Zr2Br3Cl3 (P-62m) (at 300 K) was studied in r2SCAN+rVV10, where its κ_lat equals 2.2 W/(m·K), its isotopically pure lattice thermal conductivity equals 2.2 W/(m·K), its lattice thermal conductivity κ_L for 100 nm grains equals 1.8 W/(m·K), its lattice component of thermal diffusivity equals 1.6 mm²/s, its C_V equals 1.35 MJ/(m³ K) and its specific-heat-weighted anharmonic phonon linewidth in percent of frequency equals 2.9.

AgZnIrF6 (P-31c) was studied in r2SCAN meta-GGA, where its second-order elastic constant C11 equals 98.8 GPa, its second-order elastic constant C12 equals 64.6 GPa, its second-order elastic constant C13 equals 45.9 GPa, its second-order elastic constant C33 equals 47.1 GPa, its second-order elastic constant C44 equals 15.9 GPa and its second-order elastic constant C15 equals 4.4 GPa.

RuSc2Si2 (P4/mbm, no. 127) was studied in r2SCAN meta-GGA, where its mean Bader basin volume V_Bader of Sc equals 10.8 Å3, its mean Bader basin volume V_Bader of Ru equals 22.8 Å3 and its mean Bader basin volume V_Bader of Si equals 19.1 Å3.

Within r2SCAN+rVV10 shifted to the HSE06 gap, Bi2YbCaCs2 (P-4m2, no. 115) is found to have a calculated excess of the optical onset over the energy gap of 0.27 eV, an optical absorption edge at 10 μm⁻¹ (direct transitions only) of 2.43 eV, a direct absorption coefficient at 589 nm of 7.5 per μm and a theoretical maximum power conversion efficiency of a 0.5 μm thick solar cell from direct absorption of 24.7 %.